r²SCAN run on CePu2O6 (space group P-3m1) finished: shortest Pu–O distance = 2.33 Å, shortest Ce–O distance = 2.34 Å
r²SCAN run on Al7 Zn5 (space group Pmm2, no. 25) finished: real dielectric function ε_1(633 nm) = -30, imaginary dielectric function ε_2(633 nm) = 36
r²SCAN run on Ba2 O6 Sr1 U1 (space group P2₁/c, no. 14) finished: per-atom electron population of the occupied O(2p) states = 4.9, oxygen 2p band centre (filled states only, valence band top at zero) = -1.51 eV
r²SCAN run on Ga2 La2 Ni3 Pd1 (space group P3m1, no. 156) finished: average atomic basin volume of lanthanum from Bader analysis = 22.8 Å^3, average atomic basin volume of nickel from Bader analysis = 16.3 Å^3, average atomic basin volume of palladium from Bader analysis = 21.4 Å^3, average atomic basin volume of gallium from Bader analysis = 17.6 Å^3
HSE06 run on α-quartz BeF2 (space group P3121), temperature: 300 finished: lattice thermal conductivity along the most conductive direction at 300 K from the Boltzmann transport equation with HSE06 = 2.46 W/(m K), average isotopically pure lattice thermal conductivity at 300 K (BTE, HSE06) = 1.99 W/(m K), four-phonon scattering fraction for heat-carrying phonons at 300 K (BTE, HSE06) = 32.0 %, thermal-conductivity-weighted median phonon mean free path at 300 K from HSE06 BTE calculations = 1.6 nm, a-axis lattice thermal conductivity at 300 K (BTE, HSE06) = 1.75 W/(m K), HSE06 phonon thermal conductivity in the b direction at 300 K from Boltzmann transport theory = 1.75 W/(m K)
r²SCAN run on Co2 Ga3 Rh1 (space group P4/mmm, no. 123) finished: logarithmic derivative of the magnetic moment with respect to volume = 2.48, bulk modulus (K) = 192 GPa
r²SCAN run on Ag2 F8 Pb1 Zr1 (space group Pmmm, no. 47) finished: energy spacing of the two uppermost valence bands = 0.19 eV
r²SCAN+rVV10 run on Pt2 Te3 (space group R3̄m, no. 166) finished: bulk modulus = 63 GPa
r²SCAN+rVV10 run on As1 Bi1 Sn1 (space group C2/m, no. 12) finished: bulk interlayer spacing = 12.18 Å, shortest interatomic distance between layers = 3.33 Å
r²SCAN run on Ba2 S6 Ti1 V1 (space group C2/m, no. 12) finished: energy above the convex hull = 55 meV per atom, cohesive energy = 4.87 eV/atom, density = 4.14 g cm⁻³
r²SCAN run on Ag1 Au1 Ga4 (space group P4/mmm, no. 123) finished: shortest Au–Ga distance = 2.64 Å, shortest Ag–Ga distance = 2.65 Å
r²SCAN run on Ag5 Bi1 F8 (space group I4̄m2, no. 119) (remark: signs depend on the cell's orientation) finished: NLO coefficient d31 = -1.89 pm/V
SevenNet-0 (machine-learned potential) run on C2 Hf3 N1 (space group P3̄m1, no. 164) (remark: without LO-TO splitting) finished: highest-frequency Γ mode without LO–TO splitting = 588 1/cm
r²SCAN run on HfZrAg3 (space group P4/nmm) finished: interstitial electron count per f.u. = 0.05
r²SCAN with HSE06 band edges run on Au2 F8 Mg1 (space group P2₁/c, no. 14), fluorine vacancy (V_F), 4e site, x = 0.43, y = 0.7, z = 0.28, in the growth limit that most favours the defect finished: ΔE_f(q = +1) with the Fermi energy at the VBM = -0.36 eV, ΔE_f(q = 0) with the Fermi energy at the VBM = 1.05 eV, ΔE_f(q = -1) with the Fermi energy at the VBM = 4.75 eV
r²SCAN run on Fe1 S12 Ti6 (space group C2/m, no. 12) finished: magnetic moment per atom = 0.13 μB per atom
r²SCAN run on Bi2 Cl1 Nd1 O4 (space group P4/mmm, no. 123) finished: average phonon frequency of the Nd atoms = 142 1/cm, average phonon frequency of the Bi atoms = 111 1/cm, average phonon frequency of the O atoms = 384 1/cm, average phonon frequency of the Cl atoms = 108 1/cm
r²SCAN + spin-orbit coupling run on Nd2O2Te (space group I4/mmm) finished: Seebeck tensor component S_aa at 900 K without doping = 722 μV K⁻¹, intrinsic Seebeck coefficient along the c axis at 900 K = 749 μV K⁻¹
HSE06 run on Ca3SnSe4 (space group P4/mmm) finished: calculated minimum direct band gap = 0.65 eV, calculated energy gap including spin-orbit interaction = 0.59 eV, calculated minimum direct band gap with spin-orbit coupling = 0.59 eV
r²SCAN+rVV10 run on Ba1 K1 Np1 S4 (space group I4mm, no. 107) finished: shortest Np–S distance = 2.49 Å, shortest Ba–S distance = 3.10 Å, shortest K–S distance = 3.10 Å
r²SCAN+rVV10 run on wurtzite CdSe (space group P6₃mc, no. 186), neutral selenium vacancy (V_Se), Se-rich finished: energy of formation with atoms fixed at their unrelaxed positions = 3.75 eV, total magnetic moment change ΔM = 0.0 μB
r²SCAN run on Ho1 O6 Ru1 Sr2 (space group P2₁/c, no. 14) finished: K/μ = 2.05, longitudinal sound velocity = 6.21 km s⁻¹, transverse elastic wave velocity v_t = 3.38 km s⁻¹, average sound velocity = 3.77 km s⁻¹, T_Debye = 470 K, lower limit of lattice thermal conductivity = 1.3 W/(m K)
r²SCAN with HSE06 band edges run on CuAu-ordered Ga2AsP (space group P-4m2), O on P's site, in the growth that favours it most (remark: further charges may be stable) finished: defect formation energy at mid-gap = 2.44 eV
r²SCAN run on Al3 Mn1 Nb2 (space group P6₃/mmc, no. 194) finished: ⟨q_Bader⟩(Nb) = 0.48 e, ⟨q_Bader⟩(Mn) = -1.27 e, ⟨q_Bader⟩(Al) = 0.11 e